{"compound": "AcH2I3", "space_group": "No. 12", "method": "r²SCAN+rVV10", "volume of the unit cell [Å³]": 916.1, "number of formula units Z": 4, "volume per atom [Å³]": 38.17}
{"compound": "MnErO3", "space_group": "No. 146", "method": "r²SCAN+U", "unit cell volume (hexagonal axes) [Å³]": 345.0, "number of formula units Z": 6, "volume per atom [Å³]": 11.50}
{"compound": "Rb3YF6", "space_group": "I4/mmm", "method": "r2SCAN", "unit cell volume [Å³]": 469.6, "number of formula units Z": 2}
{"compound": "InSb", "method": "LDA", "cell volume V [Å³]": 265.4, "number of atoms in the cell": 8, "volume per atom [Å³]": 33.17}
{"compound": "RhCu7", "space_group": "P-6m2", "method": "PBEsol", "unit-cell volume [Å³]": 103.7, "number of atoms in the cell": 8, "volume per atom [Å³]": 12.97}
{"compound": "alpha′-Ag3In", "space_group": "Pm-3m", "method": "PBE+SOC", "unit-cell volume (4 atoms) [Å³]": 75.82, "volume per atom [Å³]": 18.96}
{"compound": "Ni7Fe5", "space_group": "No. 65", "method": "HSE06", "unit cell volume [Å³]": 280.1, "number of atoms in the cell": 24}
{"compound": "C7H7ClO4", "space_group": "No. 2", "method": "PET-MAD-S 1.6+D3(BJ) (machine-learned potential)", "unit-cell volume (Z = 2) [Å³]": 381.2, "volume per atom [Å³]": 10.03}